{"compound": "Ag2SiO3 (001)/SrGa4O7 (001) junction", "method": "r²SCAN+rVV10", "work of separation [J/m²]": 1.76, "shortest distance across [Å]": 1.83, "interface dipole [eV]": -0.266}
{"compound": "hexagonal La (0001)/HfSiO4 (101) junction", "method": "r²SCAN+rVV10", "remark": "this method failed a lab check: work of separation", "work of separation [J/m²]": 1.74}
{"compound": "Ta (100)/BaTe (100) junction", "method": "r²SCAN+rVV10", "remark": "this method failed a lab check: work of separation", "work of separation [J/m²]": 0.997}
{"compound": "NdZn (100)/RhTe (10-10) junction", "method": "r²SCAN+rVV10", "work of separation [J/m²]": 2.39, "shortest distance across [Å]": 2.65, "contact potential [eV]": -1.82}
{"compound": "MoGe2 (001)/AlSb (110) junction", "method": "r²SCAN+rVV10", "remark": "this method failed a lab check: work of separation", "work of separation [J/m²]": 2.12}
{"compound": "BaAgSb (10-12)/Ca2SiO4 (110) junction", "method": "r²SCAN+rVV10", "work of separation [J/m²]": 0.727, "shortest distance across [Å]": 2.54, "interface dipole [eV]": 2.41}
{"compound": "Ca2Ta2O7 (110)/GeS (001) junction", "method": "r²SCAN+rVV10", "work of separation [J/m²]": 0.78, "shortest distance across [Å]": 1.83, "interface dipole [eV]": -0.82}
{"compound": "BiFeO3 (11-20)/SrSnO3 (001) junction", "method": "r²SCAN+rVV10", "work of separation [J/m²]": 2.88, "shortest distance across [Å]": 1.90, "interface dipole [eV]": -0.36}
{"compound": "Ni (001)–RuSi (110) interface", "method": "r²SCAN+rVV10", "remark": "this method failed its lab check", "work of separation [J/m²]": 4.46, "work of adhesion (at most twice the metal's surface energy) [J/m²]": 4.46, "contact angle [degrees]": 58}
{"compound": "hexagonal La (0001)/Bi2Te3 (0001) junction", "method": "r²SCAN+rVV10", "remark": "this method failed a lab check: work of separation", "work of separation [J/m²]": 1.76}
{"compound": "Tl (10-10)/monoclinic HfZrO4 (001) [ferroelectric hafnia (100)] junction", "method": "r²SCAN+rVV10", "remark": "this method failed a lab check: work of separation", "work of separation [J/m²]": 0.493}
{"compound": "Im-3m Ta(110) on Fd-3m Ge(100), fit 3", "method": "r²SCAN+rVV10", "remark": "this method failed a lab check: work of separation", "work of separation [J/m²]": 3.15}
{"compound": "P4/mbm Mo3B2(201) on F-43m CdSe(110)", "method": "r²SCAN+rVV10", "remark": "this method failed a lab check: work of separation", "work of separation [J/m²]": 1.68}
{"compound": "Pm-3m CsHgF3(110) on I-42d AgGaTe2(101)", "method": "r²SCAN+rVV10", "work of separation [J/m²]": 0.85, "shortest distance across [Å]": 1.83, "interface dipole [eV]": 0.43}
{"compound": "Fddd TiGe2(010) on P4/mmm FeNi(101)", "method": "r²SCAN+rVV10", "work of separation [J/m²]": 3.18, "shortest distance across [Å]": 2.35, "contact potential [eV]": -0.374}
{"compound": "Pm-3m AuZn(100) on C2/m Sc2Si2O7(010)", "method": "r²SCAN+rVV10", "remark": "this method failed a lab check: work of separation", "work of separation [J/m²]": 1.35}
{"compound": "Fm-3m Ir(111) on P63mc BeO(0001)A", "method": "r²SCAN+rVV10", "remark": "this method failed a lab check: work of separation", "work of separation [J/m²]": 1.17}
{"compound": "R-3m Pt2Te3(0001) on Fm-3m Au(111)", "method": "r²SCAN+rVV10", "work of separation [J/m²]": 1.02, "shortest distance across [Å]": 2.74, "contact potential [eV]": -0.589}
{"compound": "P-3m1 CaMg2Sb2(0001) on Pnma Sb2Se3(100)", "method": "r²SCAN+rVV10", "work of separation [J/m²]": 0.41, "shortest distance across [Å]": 2.63, "interface dipole [eV]": -0.46}
{"compound": "hexagonal C (0001)/SiGe (110) junction", "method": "r²SCAN+rVV10", "remark": "this method failed a lab check: work of separation", "work of separation [J/m²]": 0.25}
{"compound": "Ru (0001)/Te4O9 (0001) junction", "method": "r²SCAN+rVV10", "remark": "this method failed a lab check: work of separation", "work of separation [J/m²]": 1.62}
{"compound": "TiTe2 (0001)/TaRu (110) junction", "method": "r²SCAN+rVV10", "work of separation [J/m²]": 1.81, "shortest distance across [Å]": 2.60, "contact potential [eV]": 0.28}
{"compound": "GaP (110)/Pb3O4 (100) junction", "method": "r²SCAN+rVV10", "work of separation [J/m²]": 1.56, "shortest distance across [Å]": 1.57, "interface dipole [eV]": -0.11}
{"compound": "α-W (100)/Ni3Si (100) junction", "method": "r²SCAN+rVV10", "work of separation [J/m²]": 5.80, "shortest distance across [Å]": 2.36, "contact potential [eV]": -0.495}
{"compound": "R-3m RbNdS2(10-14) on F-43m GaSb(110)", "method": "r²SCAN+rVV10", "work of separation [J/m²]": 0.43, "shortest distance across [Å]": 2.37, "interface dipole [eV]": -1.10}
{"compound": "CuAu (101)–B-terminated TiB2 (0001) interface", "method": "r²SCAN+rVV10", "work of separation [J/m²]": 3.19, "work of adhesion (at most twice the metal's surface energy) [J/m²]": 2.81, "contact angle [degrees]": 0, "spacing [Å]": 2.04}
{"compound": "SrO (100)/SrBr2 (001) junction", "method": "r²SCAN+rVV10", "work of separation [J/m²]": 0.306, "shortest distance across [Å]": 2.33, "interface dipole [eV]": -1.07}
{"compound": "WTe2 (001)/AlAs (110) junction", "method": "r²SCAN+rVV10", "remark": "this method failed a lab check: work of separation", "work of separation [J/m²]": 0.23}
{"compound": "ScS (100)/In (001) junction", "method": "r²SCAN+rVV10", "work of separation [J/m²]": 0.892, "shortest distance across [Å]": 3.03, "contact potential [eV]": -1.22}
{"compound": "MgS (100)/Gd2Ti2O7 (100) junction", "method": "r²SCAN+rVV10", "work of separation [J/m²]": 0.947, "shortest distance across [Å]": 2.01, "interface dipole [eV]": 0.134}
{"compound": "VH2 (111)/rhombohedral InSe (0001) junction", "method": "r²SCAN+rVV10", "remark": "this method failed a lab check: work of separation", "work of separation [J/m²]": 0.33}
{"compound": "Ni3Ge (111)/Cu (111) junction", "method": "r²SCAN+rVV10", "work of separation [J/m²]": 3.82, "shortest distance across [Å]": 2.50, "contact potential [eV]": 0.07}